C7H6FNO4 (C2/c) by r2SCAN+rVV10 => N-site Vzz -2.45 ×10²¹ V/m², N-site field-gradient asymmetry parameter 0.85, N quadrupolar coupling constant CQ (absolute value) 1.21 MHz, highest N NQR frequency 1.16 MHz, F-site Vzz -6.23 ×10²¹ V/m², F-site field-gradient asymmetry parameter 0.42
C10H9ClCuN2O5 (C2/m, No. 12) by r2SCAN+rVV10 => N-site Vzz -5.72 ×10²¹ V/m², N-site field-gradient asymmetry parameter 0.00, N quadrupolar coupling constant CQ (absolute value) 2.83 MHz, highest N NQR frequency 2.12 MHz, Cu-site Vzz -5.49 ×10²¹ V/m², Cu-site field-gradient asymmetry parameter 0.06